Computed values

formula; space group; case; theory; result
BiGaAu2; Pmmn; -; DFT (r2SCAN); "11 component of the elastic stiffness tensor in Voigt notation 96.9 GPa; 12 component of the elastic stiffness tensor in Voigt notation 68.3 GPa; 13 component of the elastic stiffness tensor in Voigt notation 78.6 GPa; 22 component of the elastic stiffness tensor in Voigt notation 154 GPa; 23 component of the elastic stiffness tensor in Voigt notation 75.7 GPa; 33 component of the elastic stiffness tensor in Voigt notation 99.6 GPa"
NiBi2GeO6; R3; -; r²SCAN+U; E(VB) − E(VB−1) in the spin channel of the valence-band maximum 0.06 eV
Li2TlP; Fm-3m; -; DFT (r2SCAN); formation energy from the elements -0.38 eV/atom
HgY2O4; P-3m1; temperature: 300, mass of: Hg, mass: 50.0; Boltzmann equation in r²SCAN, with Hg's mass set to 50; "wave-like tunneling fraction of the lattice thermal conductivity at 300 K from the Boltzmann transport equation in r2SCAN with the mass of one element altered 2.50 %; r2SCAN BTE 4ph share of heat-carrying phonon scattering at T = 300 K with mass substitution on one element 6.0 %; phonon mean free path at 50% cumulative lattice thermal conductivity at 300 K (BTE, r2SCAN, one element's mass changed) 28.6 nm; r2SCAN phonon thermal conductivity in the a direction at 300 K from Boltzmann transport theory with one element's mass artificially altered 8.03 W/m-K; r2SCAN lattice thermal conductivity κ_lat in the b direction at 300 K from the Boltzmann transport equation with one element's mass altered 8.03 W/m-K; κph ∥ c (300 K, phonon BTE, DFT-r2SCAN, modified mass for one element) 6.58 W/m-K"
TaLaSr2O6; C2/m; -; DFT (r2SCAN); "shear elastic modulus 48.4 GPa; Young's modulus E 130 GPa; Poisson ratio 0.34; ρ 6.46 g/cm³; B 133 GPa; elastic anisotropy (universal index) 2.0"
YB5O9; P21/c; -; r²SCAN shifted to the HSE06 gap; "principal refractive index at 589 nm (5° from a) 1.69; b-axis refractive index at 589 nm 1.70; n(589 nm) nearly ⊥ ab 1.71"
HfBa2Se2S2; I4/mmm; -; r²SCAN+rVV10; "hull distance 0.0 meV/atom; cohesion energy 5.46 eV/atom; ρ 5.62 g/cm³; DFT+SOC formation energy -2.218 eV/atom"
RhMnSi; Pnma; -; DFT (r2SCAN); "site-resolved magnetic moment (Mn) 3.76 μ_B; site-resolved magnetic moment (Rh) 0.21 μ_B; site-resolved magnetic moment (Si) -0.09 μ_B"
Au2BaBAs; I4mm; keeping the BaIr2BAs lattice; DFT-PBEsol; product of resistivity and electron mean free path along the c direction 19.07 10⁻¹⁶ Ω m²
Sr8P5H; I-4; -; r²SCAN+rVV10; "hull distance 28 meV/atom; cohesion energy 3.76 eV/atom; ρ 3.66 g/cm³"
Sn2ZnCa4; R-3m; -; DFT (r2SCAN); DOS(EF) (with SOC) 0.06 per eV per atom
Sr2GaTaO6; I4/m; -; DFT (r2SCAN); ωLO,max 754 cm-1